Within rVV10, triclinic AtS (P-1) is found to have a lowest zone-center optical phonon frequency (negative if imaginary) of 45.36 cm⁻¹. Within r2SCAN+U, triclinic BaCu₂O₈V₂ (P-1) is found to have a magnetization M of 0.00 μB per atom. Within DFT-r2SCAN, tetragonal CuHf₂Pt₉ (P4/mmm) is found to have a N_5d(EF) of Hf in states/(eV·Hf atom) of 0.29, a N_5d(EF) of Pt in states/(eV·Pt atom) of 0.73 and a N_3d(EF) of Cu in states/(eV·Cu atom) of 0.49. Within DFT-r2SCAN, tetragonal InLa₂Sn₉ (P4/mmm) is found to have an electronic density of states N(EF) with SO coupling of 0.44 per eV per atom. rhombohedral AsIn₆NP₄ (R3) (-2% biaxial strain in the (0001) plane) was studied in GFN1-xTB (tight binding), where its volume equals 24.3 Å³ per atom. Within r2SCAN+rVV10, amorphous 66SiO₂-25TiO₂-9SrO (mol%) (remark: a learned potential made the glass) is found to have an ε∞ of 2.76 and an ε_static of 7.05. Hf migration by the vacancy mechanism in Al2O3 (corundum, on Al's site, paired with a vacancy of Al, charge -2) was studied in DFT-HSE06 (remark: this method missed its lab check), where its migration barrier in the (0 0 1) plane equals 2.50 eV. tetragonal AlCoMnO₄ (P4₁22) was studied in r2SCAN+U, where its 2p-projected electron count per O site in the occupied bands equals 5.1 and its band center ε_2p − E_VBM of occupied O states equals -4.03 eV. MoSe2F (R-3m) was studied in BLYP (remark: doubtful: the cell's symmetry or starting geometry may have kept it from a lower structure), where its DOS within ~0.4 eV of EF equals 0.560 states/eV per atom. I41md NbP(001) on P63/mmc BaNiO3(11-20) was studied in r2SCAN+rVV10 with HSE06 band edges (remark: this method failed a lab check: a barrier's change between two metals on one substrate), where its φBn equals 0.38 eV and its φBp equals 2.81 eV. Within DFT-r2SCAN, a configurationally random alloy of TaSbO₅ (C2/c) is found to have a mean nearest-neighbour Ta–O distance of 2.00 Å and a mean nearest-neighbour Sb–O distance of 1.99 Å. Within DFT-r2SCAN, monoclinic F₂K₂O₅P₂ (C2/c) is found to have an avg. on-site spring constant k of K of 42 N/m, an avg. on-site spring constant k of P of 1069 N/m, an avg. on-site spring constant k of O of 381 N/m and an avg. on-site spring constant k of F of 216 N/m. orthorhombic IInPb₂Te₂ (Cmcm) was studied in r2SCAN+rVV10, where its density equals 7.28 g/cm3, its energy relative to competing phases equals 47 meV atom⁻¹ and its cohesive energy of the solid equals 3.01 eV atom⁻¹. tetragonal MgO₃Zn₂ (I4/mmm) (+0.75% biaxial strain in the (001) plane) was studied in DFT-PBEsol, where its volume equals 9.7 Å³ per atom. cubic NbO₆Sr₂Zr (Fm-3m) was studied in DFT-r2SCAN, where its ⟨q_Bader⟩(Sr) equals 1.64 e, its ⟨q_Bader⟩(Zr) equals 2.51 e, its ⟨q_Bader⟩(Nb) equals 2.62 e and its ⟨q_Bader⟩(O) equals -1.40 e. The (100) surface of MgPdW2O8 (P42/mmc) was studied in DFT-r2SCAN, where its E_surf equals 0.54 J m⁻². Within r2SCAN+rVV10, Sn(100) on CdF2(111) (fluorite structure) is found to have an interfacial distance of 2.50 Å. Within r2SCAN+U shifted to the HSE06 gap, cubic F₆FeKRb₂ is found to have a n(0) of 1.45, an optical permittivity ε_opt of 2.11, an index of refraction at 589 nm of 1.46, a V-number of 69, a direct absorption onset at α = 1 μm⁻¹ of 6.74 eV and a calculated absorption onset relative to the band gap of 1.44 eV. Within DFT-r2SCAN, tetragonal B₄Ru₄Tm (I4₁/acd) is found to have a ⟨q_Bader⟩(Tm) of 1.75 e, a ⟨q_Bader⟩(Ru) of -0.20 e and a ⟨q_Bader⟩(B) of -0.24 e. rhombohedral Ba₂LaO₆Sb (R-3) was studied in DFT-PBEsol (remark: without LO-TO splitting), where its highest-frequency Γ mode without LO–TO splitting equals 700 cm⁻¹. monoclinic Mg₂Pd₈Ta (C2/m) was studied in DFT-r2SCAN, where its reflectivity for light of wavelength 450 nm equals 62 %, its reflectivity for light of wavelength 550 nm equals 59 %, its reflectivity for light of wavelength 633 nm equals 59 % and its reflectivity for light of wavelength 650 nm equals 58 %. Within r2SCAN+rVV10, amorphous 62Y₂O₃-22Nb₂O₅-16La₂O₃ (mol%) (remark: a learned potential made the glass) is found to have a density of 5.425 g/cm3, a modulus of elasticity of 110 GPa, a mean cation coordination number of 6.53, a mean bond length of 2.276 Å and a ΔE_form of -3.61 eV atom⁻¹. orthorhombic Ga₂MgN₄Sn (Pmn2₁) was studied in r2SCAN+rVV10, where its modulus of rigidity (G) equals 84 GPa and its modulus of elasticity equals 216 GPa. monoclinic Al₃N₃Sc₂Ti₄ (C2/c) was studied in DFT-r2SCAN, where its C44 equals 93.1 GPa, its C55 equals 93.7 GPa, its C66 equals 120 GPa, its C15 equals 2.4 GPa, its C25 equals 0.6 GPa and its C35 equals -0.4 GPa. Within DFT-r2SCAN, TlPuHF6 (P1) is found to have a nearest-neighbour H–F distance of 1.09 Å, a nearest-neighbour Pu–F distance of 2.12 Å and a nearest-neighbour Tl–F distance of 2.67 Å. Within r2SCAN+rVV10, Fe(110) on SrSnO3(001) (orthorhombic perovskite structure) (remark: the interface didn't stay intact) is found to have an interfacial distance of 1.25 Å. monoclinic C₆H₅N₃OS (P2₁) was studied in ωB97X, where its calculated band gap Eg equals 8.25 eV. Zr6FeZn2 (P-62m) was studied in DFT-r2SCAN, where its ⟨q_Bader⟩(Zr) equals 0.79 e, its ⟨q_Bader⟩(Fe) equals -1.94 e and its ⟨q_Bader⟩(Zn) equals -1.40 e. Within DFT-HSE06, a magnesium–hydrogen defect pair (Mg_B–Hᵢ) in cubic BN (boron nitride) (F-43m) is found to have a metastable (0/-1) defect level above the top of the valence band of 5.53 eV, a metastable (0/-1) defect level below the bottom of the conduction band of 0.27 eV, a metastable (-1/-2) defect level above the top of the valence band of 4.05 eV and a metastable (-1/-2) defect level below the bottom of the conduction band of 1.74 eV. Within DFT-PBEsol, TaMoCo4Al2 (P4/mmm) is found to have a DOS within ~0.2 eV of EF of 0.772 states/eV per atom, a spin polarisation in the vicinity of the Fermi level of -20.08 % and a maximum local spin moment of 1.005 Bohr magnetons. Within r2SCAN+rVV10 shifted to the HSE06 gap, monoclinic Pb₂Te₆Tl₃U (C2/m) is found to have a refractive index n for 589 nm light polarised at 47° to the c axis of 3.96, a refractive index at 589 nm for light polarized along b of 4.01 and a n(589 nm) at 29° from the a axis of 4.21. Pb3SeTe2 (P-3m1) was studied in GFN1-xTB (tight binding), where its volume equals 28.6 Å³ per atom.